First-principles data

Q: What does DFT-PBEsol give for MnRh5 (Cmmm)?
A: The unit cell volume (Z = 2) is 158.8 Å³ and the volume per atom is 13.24 Å³.

Q: What does DFT-HSE06 give for tetragonal As2O5?
A: The unit cell volume (28 atoms) is 343.0 Å³ and the volume per atom is 12.25 Å³.

Task: estimate the r2SCAN+rVV10 result for Ge1 Li3 Rh3 Sn2 Ti1 Zr2 (P4/nmm).
Answer: volume of the conventional unit cell 385.9 Å³ and number of formula units Z 2

Task: estimate the DFT-r2SCAN result for Al2 Ba3 In4 (C2/m).
Answer: volume of the unit cell 585.0 Å³ and number of formula units Z 2